Calculated properties

r²SCAN gives Sc2ZrAg6 (space group C2/m) an energy above hull of 102 meV/atom, a cohesive energy of 3.56 eV/atom, a states at Fermi level of 0.45 per eV per atom, an unenhanced Sommerfeld coefficient of 9.63 mJ/(mol K²) and a density of 8.08 g/cm³.